Within r²SCAN+rVV10 shifted to the HSE06 gap, monoclinic Ba3Sb2Se7 [#15] is found to have a calculated absorption onset relative to the band gap of 0.07 eV, a threshold energy for direct absorption of 10 per micrometer of 2.18 eV, a direct optical absorption coefficient α at λ = 589 nm of 3.2 per μm and an ideal solar cell efficiency η (thickness L = 0.5 μm, direct absorption) of 21.0 %.
tetragonal CrGaCl2F [#123] was studied in r²SCAN+U shifted to the HSE06 gap, where its calculated absorption onset relative to the band gap equals 1.30 eV, its threshold energy for direct absorption of 10 per micrometer equals 3.02 eV, its direct optical absorption coefficient α at λ = 589 nm equals 0.00 per μm and its ideal solar cell efficiency η (thickness L = 0.5 μm, direct absorption) equals 2.4 %.
SrRuO4 [I41/a] was studied in r²SCAN shifted to the HSE06 gap, where its calculated absorption onset relative to the band gap equals 0.28 eV, its threshold energy for direct absorption of 10 per micrometer equals 2.69 eV, its direct optical absorption coefficient α at λ = 589 nm equals 0.00 per μm and its ideal solar cell efficiency η (thickness L = 0.5 μm, direct absorption) equals 12.1 %.
trigonal PuLi2Br6 [#162] was studied in r²SCAN+rVV10 shifted to the HSE06 gap, where its calculated absorption onset relative to the band gap equals 0.08 eV, its threshold energy for direct absorption of 10 per micrometer equals 3.23 eV, its direct optical absorption coefficient α at λ = 589 nm equals 0.00 per μm and its ideal solar cell efficiency η (thickness L = 0.5 μm, direct absorption) equals 15.4 %.
Within r²SCAN shifted to the HSE06 gap, triclinic CrAlGd3S7 [#1] is found to have a calculated absorption onset relative to the band gap of 0.10 eV, a threshold energy for direct absorption of 10 per micrometer of 2.38 eV, a direct optical absorption coefficient α at λ = 589 nm of 1.0 per μm and an ideal solar cell efficiency η (thickness L = 0.5 μm, direct absorption) of 21.5 %.
Within r²SCAN shifted to the HSE06 gap, triclinic Cu2Zn3As4O16 [#1] is found to have a calculated absorption onset relative to the band gap of 0.04 eV, a threshold energy for direct absorption of 10 per micrometer of 2.31 eV, a direct optical absorption coefficient α at λ = 589 nm of 0.00 per μm and an ideal solar cell efficiency η (thickness L = 0.5 μm, direct absorption) of 19.5 %.
triclinic V5BiO10 [#1] was studied in r²SCAN+U shifted to the HSE06 gap, where its calculated absorption onset relative to the band gap equals 0.04 eV, its threshold energy for direct absorption of 10 per micrometer equals 1.14 eV, its direct optical absorption coefficient α at λ = 589 nm equals 26 per μm and its ideal solar cell efficiency η (thickness L = 0.5 μm, direct absorption) equals 29.2 %.
Within r²SCAN shifted to the HSE06 gap with spin–orbit coupling, tetragonal NpCa4N5 [#87] is found to have a calculated absorption onset relative to the band gap of 0.07 eV, a threshold energy for direct absorption of 10 per micrometer of 2.97 eV, a direct optical absorption coefficient α at λ = 589 nm of 0.00 per μm and an ideal solar cell efficiency η (thickness L = 0.5 μm, direct absorption) of 14.5 %.
NaTlNbCl6 [P-31c] was studied in r²SCAN+rVV10 shifted to the HSE06 gap, where its calculated absorption onset relative to the band gap equals 0.20 eV, its threshold energy for direct absorption of 10 per micrometer equals 1.75 eV, its direct optical absorption coefficient α at λ = 589 nm equals 0.039 per μm and its ideal solar cell efficiency η (thickness L = 0.5 μm, direct absorption) equals 14.6 %.
monoclinic Np2HgBr8 [#12] was studied in r²SCAN+rVV10 shifted to the HSE06 gap, where its calculated absorption onset relative to the band gap equals 0.01 eV, its threshold energy for direct absorption of 10 per micrometer equals 1.14 eV, its direct optical absorption coefficient α at λ = 589 nm equals 14 per μm and its ideal solar cell efficiency η (thickness L = 0.5 μm, direct absorption) equals 27.3 %.
Within r²SCAN shifted to the HSE06 gap with spin–orbit coupling, tetragonal AgI is found to have a calculated absorption onset relative to the band gap of 0.14 eV, a threshold energy for direct absorption of 10 per micrometer of 3.64 eV, a direct optical absorption coefficient α at λ = 589 nm of 0.00 per μm and an ideal solar cell efficiency η (thickness L = 0.5 μm, direct absorption) of 16.4 %.
triclinic C17H12ClN3O5 [#2] was studied in r²SCAN+rVV10 shifted to the HSE06 gap, where its calculated absorption onset relative to the band gap equals 0.02 eV, its threshold energy for direct absorption of 10 per micrometer equals 3.00 eV, its direct optical absorption coefficient α at λ = 589 nm equals 0.00 per μm and its ideal solar cell efficiency η (thickness L = 0.5 μm, direct absorption) equals 5.3 %.
rhombohedral CeLiPo2 [#166] was studied in r²SCAN+rVV10 shifted to the HSE06 gap, where its calculated absorption onset relative to the band gap equals 0.62 eV, its threshold energy for direct absorption of 10 per micrometer equals 2.33 eV, its direct optical absorption coefficient α at λ = 589 nm equals 2.8 per μm and its ideal solar cell efficiency η (thickness L = 0.5 μm, direct absorption) equals 20.2 %.
orthorhombic GaPoBr [#58] was studied in r²SCAN shifted to the HSE06 gap with spin–orbit coupling, where its calculated absorption onset relative to the band gap equals 0.04 eV, its threshold energy for direct absorption of 10 per micrometer equals 2.11 eV, its direct optical absorption coefficient α at λ = 589 nm equals 9.8 per μm and its ideal solar cell efficiency η (thickness L = 0.5 μm, direct absorption) equals 30.9 %.
SrLaON [Pbcm] was studied in r²SCAN shifted to the HSE06 gap, where its calculated absorption onset relative to the band gap equals 0.34 eV, its threshold energy for direct absorption of 10 per micrometer equals 3.14 eV, its direct optical absorption coefficient α at λ = 589 nm equals 0.016 per μm and its ideal solar cell efficiency η (thickness L = 0.5 μm, direct absorption) equals 12.6 %.
Within r²SCAN shifted to the HSE06 gap with spin–orbit coupling, rhombohedral CuLi4At5 [#160] is found to have a calculated absorption onset relative to the band gap of 0.02 eV, a threshold energy for direct absorption of 10 per micrometer of 4.20 eV, a direct optical absorption coefficient α at λ = 589 nm of 1.3 per μm and an ideal solar cell efficiency η (thickness L = 0.5 μm, direct absorption) of 20.1 %.
Within r²SCAN+rVV10 shifted to the HSE06 gap, monoclinic Er2PmK3Te6 [#12] (remark: 4f levels left out) is found to have a calculated absorption onset relative to the band gap of 0.95 eV, a threshold energy for direct absorption of 10 per micrometer of 2.95 eV, a direct optical absorption coefficient α at λ = 589 nm of 0.00 per μm and an ideal solar cell efficiency η (thickness L = 0.5 μm, direct absorption) of 4.1 %.
monoclinic BiTl4Cl7 [#12] was studied in r²SCAN shifted to the HSE06 gap with spin–orbit coupling, where its calculated absorption onset relative to the band gap equals 0.18 eV, its threshold energy for direct absorption of 10 per micrometer equals 2.37 eV, its direct optical absorption coefficient α at λ = 589 nm equals 0.69 per μm and its ideal solar cell efficiency η (thickness L = 0.5 μm, direct absorption) equals 19.0 %.
triclinic MgCo3O13P3 [#2] was studied in r²SCAN+U shifted to the HSE06 gap, where its calculated absorption onset relative to the band gap equals 0.01 eV, its threshold energy for direct absorption of 10 per micrometer equals 2.63 eV, its direct optical absorption coefficient α at λ = 589 nm equals 0.00 per μm and its ideal solar cell efficiency η (thickness L = 0.5 μm, direct absorption) equals 15.1 %.
tetragonal Ga3Cr [#136] was studied in r²SCAN shifted to the HSE06 gap, where its calculated absorption onset relative to the band gap equals 0.51 eV, its threshold energy for direct absorption of 10 per micrometer equals 1.25 eV, its direct optical absorption coefficient α at λ = 589 nm equals 50 per μm and its ideal solar cell efficiency η (thickness L = 0.5 μm, direct absorption) equals 12.1 %.
monoclinic AmRa2K3O6 [#12] was studied in r²SCAN shifted to the HSE06 gap, where its calculated absorption onset relative to the band gap equals 0.07 eV, its threshold energy for direct absorption of 10 per micrometer equals 4.79 eV, its direct optical absorption coefficient α at λ = 589 nm equals 0.00 per μm and its ideal solar cell efficiency η (thickness L = 0.5 μm, direct absorption) equals 7.4 %.
tetragonal PaCs3Te8 [#121] was studied in r²SCAN+rVV10 shifted to the HSE06 gap, where its calculated absorption onset relative to the band gap equals 0.15 eV, its direct optical absorption coefficient α at λ = 589 nm equals 9.1 per μm and its ideal solar cell efficiency η (thickness L = 0.5 μm, direct absorption) equals 25.9 %.
orthorhombic Cr10BaO15 [#64] was studied in r²SCAN+U shifted to the HSE06 gap, where its calculated absorption onset relative to the band gap equals 0.07 eV, its threshold energy for direct absorption of 10 per micrometer equals 1.10 eV, its direct optical absorption coefficient α at λ = 589 nm equals 7.2 per μm and its ideal solar cell efficiency η (thickness L = 0.5 μm, direct absorption) equals 27.2 %.
hexagonal In4Se3S [#186] was studied in r²SCAN+rVV10 shifted to the HSE06 gap, where its calculated absorption onset relative to the band gap equals 0.09 eV, its threshold energy for direct absorption of 10 per micrometer equals 3.22 eV, its direct optical absorption coefficient α at λ = 589 nm equals 2.6 per μm and its ideal solar cell efficiency η (thickness L = 0.5 μm, direct absorption) equals 28.1 %.